DFT results

## FrLa₂AgS₄ in Cmcm
r2SCAN+rVV10 shifted to the HSE06 gap results
calculated onset–gap separation (E_onset − E_gap): 1.09 eV
direct-transition absorption onset at α = 10 × 10⁴ cm⁻¹: 3.63 eV
coefficient of direct absorption for 589 nm light: 0.00 per μm
ideal solar cell efficiency η (thickness L = 0.5 μm, direct absorption): 6.1 %

## zinc nitride fluoride in I4̄2d
r2SCAN shifted to the HSE06 gap results
calculated onset–gap separation (E_onset − E_gap): 0.10 eV
direct-transition absorption onset at α = 10 × 10⁴ cm⁻¹: 3.11 eV
coefficient of direct absorption for 589 nm light: 0.00 per μm
ideal solar cell efficiency η (thickness L = 0.5 μm, direct absorption): 12.7 %

## ordered CsI₀.₅Br₃.₅ in I4/mmm
r2SCAN+rVV10 shifted to the HSE06 gap results
calculated onset–gap separation (E_onset − E_gap): 0.00 eV
direct-transition absorption onset at α = 10 × 10⁴ cm⁻¹: 2.38 eV
coefficient of direct absorption for 589 nm light: 0.00 per μm
ideal solar cell efficiency η (thickness L = 0.5 μm, direct absorption): 16.2 %

## LaPr2SmO4Se3 in Amm2
r2SCAN shifted to the HSE06 gap results
remark: 4f levels left out
calculated onset–gap separation (E_onset − E_gap): 0.18 eV
direct-transition absorption onset at α = 10 × 10⁴ cm⁻¹: 2.56 eV
coefficient of direct absorption for 589 nm light: 0.00 per μm
ideal solar cell efficiency η (thickness L = 0.5 μm, direct absorption): 12.3 %

## LiCd₂InS₄ in I4̄2m
r2SCAN shifted to the HSE06 gap results
calculated onset–gap separation (E_onset − E_gap): 0.02 eV
direct-transition absorption onset at α = 10 × 10⁴ cm⁻¹: 3.67 eV
coefficient of direct absorption for 589 nm light: 0.00 per μm
ideal solar cell efficiency η (thickness L = 0.5 μm, direct absorption): 8.1 %

## chalcopyrite MgSiAs2 in I-42d
r2SCAN shifted to the HSE06 gap results
calculated onset–gap separation (E_onset − E_gap): 0.77 eV
direct-transition absorption onset at α = 10 × 10⁴ cm⁻¹: 2.93 eV
coefficient of direct absorption for 589 nm light: 0.0071 per μm
ideal solar cell efficiency η (thickness L = 0.5 μm, direct absorption): 7.5 %

## RbCuFe₂Cl₈ in C2/m
r2SCAN+U+rVV10 shifted to the HSE06 gap results
calculated onset–gap separation (E_onset − E_gap): 0.02 eV
direct-transition absorption onset at α = 10 × 10⁴ cm⁻¹: 1.88 eV
coefficient of direct absorption for 589 nm light: 33 per μm
ideal solar cell efficiency η (thickness L = 0.5 μm, direct absorption): 25.7 %

## CsPuCl₆ in P3̄1c
r2SCAN+rVV10 shifted to the HSE06 gap results
calculated onset–gap separation (E_onset − E_gap): 0.38 eV
direct-transition absorption onset at α = 10 × 10⁴ cm⁻¹: 2.86 eV
coefficient of direct absorption for 589 nm light: 0.00 per μm
ideal solar cell efficiency η (thickness L = 0.5 μm, direct absorption): 8.9 %

## RaZn₂As₂ in I4/mmm
r2SCAN shifted to the HSE06 gap results
calculated onset–gap separation (E_onset − E_gap): 0.56 eV
direct-transition absorption onset at α = 10 × 10⁴ cm⁻¹: 2.47 eV
coefficient of direct absorption for 589 nm light: 5.0 per μm
ideal solar cell efficiency η (thickness L = 0.5 μm, direct absorption): 8.2 %

## LiAg₂Bi₃S₆ in C2/m
r2SCAN shifted to the HSE06 gap results
calculated onset–gap separation (E_onset − E_gap): 0.68 eV
direct-transition absorption onset at α = 10 × 10⁴ cm⁻¹: 2.34 eV
coefficient of direct absorption for 589 nm light: 2.3 per μm
ideal solar cell efficiency η (thickness L = 0.5 μm, direct absorption): 13.5 %

## scandium(III) sulfide in Fddd
r2SCAN shifted to the HSE06 gap results
calculated onset–gap separation (E_onset − E_gap): 0.81 eV
direct-transition absorption onset at α = 10 × 10⁴ cm⁻¹: 3.15 eV
coefficient of direct absorption for 589 nm light: 0.00 per μm
ideal solar cell efficiency η (thickness L = 0.5 μm, direct absorption): 6.1 %

## KLiNpSe₃ in P2₁/m
r2SCAN+rVV10 shifted to the HSE06 gap results
calculated onset–gap separation (E_onset − E_gap): 0.32 eV
direct-transition absorption onset at α = 10 × 10⁴ cm⁻¹: 2.65 eV
coefficient of direct absorption for 589 nm light: 0.00 per μm
ideal solar cell efficiency η (thickness L = 0.5 μm, direct absorption): 12.9 %